Calculated properties

r²SCAN predicts that the (101̄1) facet of Ag₂Pt (space group P3̄m1, #164) (slab thickness = 9.2 Å) (remark: doubtful) has an electronic density of states near the Fermi level (within about 0.2 eV) of 0.385 states/eV per atom.
HSE06 gives Ni₂TaSi₂ (space group I4/mmm, #139) an electronic density of states near the Fermi level (within about 0.2 eV) of 0.261 states/eV per atom.
r²SCAN predicts that CdRh₂Pt (space group Cmmm, #65) (cell parameters taken from PtRh₂Zn) has an electronic density of states near the Fermi level (within about 0.2 eV) of 0.847 states/eV per atom and a ⟨vF⟩ of 4.657 10⁵ m/s.
vdW-DF-cx predicts that W₂TiZrSi₂ (space group P4mm, #99) has an electronic density of states near the Fermi level (within about 0.2 eV) of 0.640 states/eV per atom.
r2SCAN+SOC gives Ti₃Ge (space group Pm3̄n, #223) an electronic density of states near the Fermi level (within about 0.2 eV) of 1.433 states/eV per atom.
HSE06+D3(BJ) predicts that SnTe₂ (space group R3̄m, #166) (cell parameters taken from ZrTe₂) has an electronic density of states near the Fermi level (within about 0.2 eV) of 0.376 states/eV per atom.
optB86b-vdW predicts that Ta2Nb2Pt (space group Cm) (+1.2% uniaxial strain along [010]) has an electronic density of states near the Fermi level (within about 0.2 eV) of 0.815 states/eV per atom.
PBEsol predicts that NpCu2Ge2 (space group I4/mmm) has an electronic density of states near the Fermi level (within about 0.2 eV) of 1.585 states/eV per atom, a spin polarization around the Fermi energy of 85.17 % and a maximum site-projected spin moment of 3.561 μB. In experiments on it, the ordered moment is 1.2 μB (ThCr2Si2 type, for Np).
r2SCAN+D3(BJ)-ATM gives Cu2HgSnSe3Te (space group Cm) (-1% biaxial strain in the (010) plane) an electronic density of states near the Fermi level (within about 0.2 eV) of 0.059 states/eV per atom, an elastic strain energy of 1.575 meV atom⁻¹ and an avg. in-plane stress (+ = tension) of -0.975 GPa.
PBEsol predicts that Al₄Se₃S₂ (space group C2/m, #12) has an electronic density of states near the Fermi level (within about 0.2 eV) of 0.218 states/eV per atom, a G_VRH of 37.84 GPa, a modulus of elasticity (Hill average) of 94.85 GPa, a Poisson's ratio (Voigt–Reuss–Hill average) of 0.253, a longitudinal wave speed cL in a polycrystal of 5.410 km/s and a polycrystalline transverse sound velocity of 3.109 km/s.
vdW-DF2 predicts that the (001) surface of Ni4Au2Sn7 (space group C2/m) (8.2 Å film) has an electronic density of states near the Fermi level (within about 0.2 eV) of 0.634 states/eV per atom.
BLYP gives TiVInC (space group P-6m2) an electronic density of states near the Fermi level (within about 0.2 eV) of 0.618 states/eV per atom.